With HSE06, we obtain for Zn-site Al (site 6 of 8) in monoclinic S5Te3Zn8 [Cm] (6.25% Al doping) a calculated widest gap near the Fermi level of 1.633 eV and a calculated gap between filled and empty levels of 0.000 eV.

Calculations on a neutral S vacancy (site 3 of 3) in BaCu2GeS3Se [P1] (32-atom cell) with LC-ωPBE+SOC yield a calculated widest gap near the Fermi level of 6.514 eV and a calculated gap between filled and empty levels of 6.514 eV.

With HSE06+D3(BJ), we obtain for Ga substituting for Pt in PtBr2I2 [P-1] (1 in 6) a calculated widest gap near the Fermi level of 1.386 eV and a calculated gap between filled and empty levels of 0.000 eV.

Calculations on a neutral H interstitial in Ba2VPO7 [Cm] (33-atom cell) with TASK (remark: doubtful) yield a calculated widest gap near the Fermi level of 2.841 eV.

Calculations on Te substituting for S in GeS2 [I-42d] (3.12% Te) with HSE06 yield a calculated widest gap near the Fermi level of 3.049 eV and a calculated gap between filled and empty levels of 3.049 eV. When undoped GeS2 (phase not stated) is measured, the band gap is 3.4 eV.

With r²SCAN, we obtain for monoclinic AsBa2NZn [P2_1/m] a calculated widest gap near the Fermi level of 0.916 eV and a calculated gap between filled and empty levels of 0.916 eV.

With HSE06, we obtain for Ba-site Cs in tetragonal BaCu2O2 [I4_1/amd] (on 1 of 6 sublattice sites) a calculated widest gap near the Fermi level of 1.781 eV, a calculated gap between filled and empty levels of 0.700 eV, a net spin moment of the cell of 1 μB and a largest spin moment on one atom of 0.209 μB.

With PBEsol, we obtain for Pb substituting for P in Hg2PCl2 [C2/m] (1 in 6) a calculated widest gap near the Fermi level of 0.813 eV and a calculated gap between filled and empty levels of 0.000 eV.

With LC-ωPBE, we obtain for Fr2MnCl4 [I4/mmm] a calculated widest gap near the Fermi level of 10.11 eV, a calculated gap between filled and empty levels of 10.11 eV and a largest spin moment on one atom of 4.609 μB.

With DD-r2SCANH, we obtain for a neutral Al monovacancy (site 5 of 6) in monoclinic aluminium oxide (Al2O3) [Pm] (cell size N_atoms = 30) (remark: doubtful) a calculated widest gap near the Fermi level of 4.104 eV. Experiment gives undoped Al2O3 (α, R-3c) a band gap of 8.7 eV (single crystal).

Calculations on Hg substituting for Cd in RbCdZrF7 [Cmcm] (1 in 4) with HSE06 yield a calculated widest gap near the Fermi level of 6.055 eV and a calculated gap between filled and empty levels of 6.055 eV.

With PBE0, we obtain for monoclinic CdCu2GeSe2Te2 [C2] (remark: doubtful) a calculated widest gap near the Fermi level of 1.405 eV.

Calculations on monoclinic yttrium sesquiselenide (Y2Se3) [C2/m] with DD-RSH-CAM yield a calculated widest gap near the Fermi level of 2.425 eV and a calculated gap between filled and empty levels of 2.425 eV.

With HISS, we obtain for a neutral Hf monovacancy (next to 3 Se and 3 Te) in monoclinic Hf3Se4Te2 [C2/m] (cell size N_atoms = 27) a calculated widest gap near the Fermi level of 1.433 eV and a calculated gap between filled and empty levels of 1.433 eV.

Calculations on S-site Te (7-fold site) in orthorhombic Na2PtS2 [Cmc2_1] (on 1 of 12 sublattice sites) with r2SCAN+rVV10 yield a calculated widest gap near the Fermi level of 1.339 eV and a calculated gap between filled and empty levels of 1.339 eV.

Calculations on a neutral Ga vacancy (next to 2 As and 2 Sb) in Ga4AlAs2Sb3 [Cm] (30-atom cell) with BEEF-vdW yield a calculated widest gap near the Fermi level of 0.208 eV and a calculated gap between filled and empty levels of 0.000 eV.